Computed values

- NaYSi2O6 in P4/mmm: SevenNet-l3i5 (machine-learned potential) cell volume (Z = 1) 92.99 Å³
- Ga4Al4Sb5As3 in P3m1: optPBE-vdW conventional cell volume 446.5 Å³, number of formula units Z 1
- L21 Co2ZrAl: r²SCAN volume of the unit cell (Z = 4) 224.8 Å³
- ordered HgGa1.5Al0.5In in Immm: SevenNet-l3i5 (machine-learned potential) cell volume (16 atoms) 371.2 Å³
- ordered In0.25Ga0.75As0.5P0.5 in Pmm2: r²SCAN unit cell volume (8 atoms) 182.0 Å³
- InAlBP3 in Cm: PBEsol unit cell volume 220.8 Å³, number of atoms in the cell 12
- TaNbAsP in Imm2: PBEsol conventional cell volume 131.5 Å³, number of formula units Z 2
- PrCoCdIn3 in Cmcm: PBE unit cell volume (Z = 4) 547.4 Å³, volume per atom 22.81 Å³
- Cu2Au2O5 in I41/a: r2SCAN+U conventional cell volume (Z = 4) 424.8 Å³
- Ti3Ta2NbMn6Ge5Si in Amm2: r²SCAN conventional cell volume (36 atoms) 542.5 Å³
- Ca4AlSn3 in I4/mcm: r²SCAN conventional cell volume 887.4 Å³, number of formula units Z 4
- Cu3Au-type PtNi3: SevenNet-0 (machine-learned potential) volume of the unit cell (4 atoms) 48.55 Å³, volume per atom 12.14 Å³
- Co3Cu5In16 in P4/mmm: r²SCAN unit-cell volume (24 atoms) 486.7 Å³
- Gd2PBr2 in P3m1: r2SCAN+rVV10 cell volume 137.9 Å³, number of formula units Z 1
- TiNi6Zn in Cmmm: r²SCAN unit cell volume 180.3 Å³, number of formula units Z 2
- LaSi2 in P63mc: PBEsol volume of the conventional unit cell (Z = 2) 134.9 Å³